[WC] Sc2Ag3 [I4/mmm, #139]: electronic DOS in a window of about ±0.4 eV centered on the Fermi energy = 0.717 states/eV per atom
[DFT (PBEsol)] RuCu4Al10 [I4/mmm], neutral C interstitial, 30-atom cell: electronic DOS in a window of about ±0.4 eV centered on the Fermi energy = 0.296 states/eV per atom
[optB86b-vdW] ScAsTe [P4/nmm], P substituting for As, 1 in 8: electronic DOS in a window of about ±0.4 eV centered on the Fermi energy = 0.329 states/eV per atom
[rVV10] 2H-niobium(IV) sulfide, Sc dopant on a Nb site (Sc_{Nb}), 12.5% Sc: electronic DOS in a window of about ±0.4 eV centered on the Fermi energy = 0.629 states/eV per atom
[TM] La3Co2Sn7 [Cmmm, #65]: electronic DOS in a window of about ±0.4 eV centered on the Fermi energy = 0.608 states/eV per atom
[DFT (PBEsol)] Ca3Pd9B2Ge [P-3m1, #164], S dopant on a B site (S_{B}), 1 in 4: electronic DOS in a window of about ±0.4 eV centered on the Fermi energy = 0.328 states/eV per atom
[r2SCAN+D3(BJ)] Hf3TiSe6Te2 [P2/m], neutral Te vacancy, 24-atom cell: electronic DOS in a window of about ±0.4 eV centered on the Fermi energy = 0.357 states/eV per atom
[vdW-DF-cx] Zr3AlS [Cmcm, #63], Hf dopant on a Zr site (Hf_{Zr}) (15-fold site), 1 in 18: electronic DOS in a window of about ±0.4 eV centered on the Fermi energy = 0.689 states/eV per atom
[HSE06 hybrid DFT] ordered Mg0.8Zn0.2Y [P4/mmm, #123]: electronic DOS in a window of about ±0.4 eV centered on the Fermi energy = 0.803 states/eV per atom, Voigt–Reuss–Hill shear modulus = 28.97 GPa, Hill-averaged Young's modulus = 71.85 GPa, elastic stiffness constant C11 = 69.34 GPa, elastic stiffness constant C12 = 32.90 GPa, elastic stiffness constant C13 = 38.01 GPa
[HSE06 hybrid DFT] CdSb2 [P-3m1, #164]: electronic DOS in a window of about ±0.4 eV centered on the Fermi energy = 0.376 states/eV per atom
[r2SCAN meta-GGA] Ga4PAsSb2 [R3m, #160], neutral As antisite on the Ga site (As_{Ga}) (next to 3 P and 1 Sb), 32-atom cell: electronic DOS in a window of about ±0.4 eV centered on the Fermi energy = 0.056 states/eV per atom
[DFT (PBEsol)] TaAg4 [C2/m]: electronic DOS in a window of about ±0.4 eV centered on the Fermi energy = 0.691 states/eV per atom, Voigt–Reuss–Hill shear modulus = 39.98 GPa, Hill-averaged Young's modulus = 110.2 GPa, highest Γ-point phonon frequency of the simulation cell = 184.2 cm⁻¹, Poisson's ratio (Hill) = 0.378, speed of sound (longitudinal, polycrystalline) = 4.079 km s⁻¹
[rev-vdW-DF2] CuAgAl10 [C2/m, #12]: electronic DOS in a window of about ±0.4 eV centered on the Fermi energy = 0.376 states/eV per atom
[OFR2] 4Hb-TaS2 [P63/mmc], N substituting for S (site 1 of 2), 1 in 24: electronic DOS in a window of about ±0.4 eV centered on the Fermi energy = 0.529 states/eV per atom
[LAK] MgZnAl [P31m]: electronic DOS in a window of about ±0.4 eV centered on the Fermi energy = 0.306 states/eV per atom
[HSE06 hybrid DFT] YbNi4As2 [P4_2/mnm, #136]: electronic DOS in a window of about ±0.4 eV centered on the Fermi energy = 0.535 states/eV per atom
[DFT-LDA] W2V2SSe7 [P3m1], on the lattice of W2Mo2SSe7: electronic DOS in a window of about ±0.4 eV centered on the Fermi energy = 0.339 states/eV per atom, spin polarization ratio near the Fermi energy = -11.62 %, max. atomic spin moment m_s = 0.795 μ_B
[r2SCAN+SOC] AuCu2 [P6_3/mmc, #194], neutral vacant Cu site (Va_{Cu}) (6-fold site), 36-atom cell: electronic DOS in a window of about ±0.4 eV centered on the Fermi energy = 0.306 states/eV per atom
[WC] Ti4InAs3 [P6_3/mmc, #194]: electronic DOS in a window of about ±0.4 eV centered on the Fermi energy = 0.667 states/eV per atom
[r2SCAN meta-GGA] PtNi2Cu3Al6 [I4mm, #107], In dopant on an Al site (In_{Al}) (next to 6 Al, 2 Cu, 4 Ni and 2 Pt), 4.17% In: electronic DOS in a window of about ±0.4 eV centered on the Fermi energy = 0.267 states/eV per atom
[DFT (PBEsol)] Pt3Se2S6 [P1, #1]: electronic DOS in a window of about ±0.4 eV centered on the Fermi energy = 0.437 states/eV per atom, Voigt–Reuss–Hill shear modulus = 38.46 GPa, Hill-averaged Young's modulus = 99.54 GPa, highest Γ-point phonon frequency of the simulation cell = 345.2 cm⁻¹, Poisson's ratio (Hill) = 0.294, speed of sound (longitudinal, polycrystalline) = 4.090 km s⁻¹
[rev-vdW-DF2] NbSe2 (niobium(IV) selenide) [P6_3mc, #186], +0.5% uniaxial strain along [11-20]: electronic DOS in a window of about ±0.4 eV centered on the Fermi energy = 0.744 states/eV per atom, energy difference ΔE with respect to the unstrained lattice = 0.182 meV per atom, uniaxial tensile stress (negative in compression) = 0.616 GPa
[r2SCAN+D3(BJ)] V2Nb2S5Se3 [Pm, #6]: electronic DOS in a window of about ±0.4 eV centered on the Fermi energy = 0.446 states/eV per atom, spin polarization ratio near the Fermi energy = 35.25 %, max. atomic spin moment m_s = 1.428 μ_B
[r2SCAN+SOC] Mg2Sc2Au2AgZn [P-4m2, #115], neutral Mg antisite on the Au site (Mg_{Au}) (site 1 of 2), 32-atom cell: electronic DOS in a window of about ±0.4 eV centered on the Fermi energy = 0.483 states/eV per atom
[SOGGA] La3CuGa2 [P4/mmm]: electronic DOS in a window of about ±0.4 eV centered on the Fermi energy = 0.831 states/eV per atom
[BEEF-vdW] Ti8CoZn3 [P4/mmm, #123], +1.5% shear strain between [110] and [001]: electronic DOS in a window of about ±0.4 eV centered on the Fermi energy = 0.900 states/eV per atom, spin polarization ratio near the Fermi energy = -0.19 %, max. atomic spin moment m_s = 0.623 μ_B
[mBEEF] Fe3Co2Ni7 [C2, #5], +1% biaxial strain in the (001) plane: electronic DOS in a window of about ±0.4 eV centered on the Fermi energy = 0.530 states/eV per atom, spin polarization ratio near the Fermi energy = -46.08 %, max. atomic spin moment m_s = 3.068 μ_B
[optB88-vdW] Ti4Co7Ge6 [Im-3m], Ni substituting for Ti, 12.5% Ni: electronic DOS in a window of about ±0.4 eV centered on the Fermi energy = 0.700 states/eV per atom
[DFT (PBEsol)] Zr4MoGa3 [I4/mcm], at 8 GPa: electronic DOS in a window of about ±0.4 eV centered on the Fermi energy = 0.865 states/eV per atom
[rVV10] GaB2N2As [P3m1]: electronic DOS in a window of about ±0.4 eV centered on the Fermi energy = 0.191 states/eV per atom
[HSE06 hybrid DFT] Mg3Pd2Au4Zn3 [Imm2, #44]: electronic DOS in a window of about ±0.4 eV centered on the Fermi energy = 0.253 states/eV per atom
[HISS] Mn3Al9Ga [Cm], close pair: electronic DOS in a window of about ±0.4 eV centered on the Fermi energy = 0.295 states/eV per atom, spin polarization ratio near the Fermi energy = 1.76 %, net spin magnetisation per cell = 17.37 μ_B, max. atomic spin moment m_s = 3.403 μ_B